DFT results

Ba₂AuAs in Fm3̄m, no. 225; r2SCAN+rVV10; average QTAIM atomic volume of Ba 26.6 Å3; average QTAIM atomic volume of Au 33.6 Å3; average QTAIM atomic volume of As 37.2 Å3
PbFI on Bi2Te3; r2SCAN+rVV10; interface binding energy 11.18 meV Å⁻²; vertical distance between the layers 3.72 Å
Fe₃Ni₄Ga in I4/mmm, no. 139; r2SCAN; d(log moment)/d(log volume) 0.54; bulk modulus B 186 GPa
ReSTe in P-6m2; rVV10; lowest zone-centre optic mode frequency (negative when imaginary) 22.27 1/cm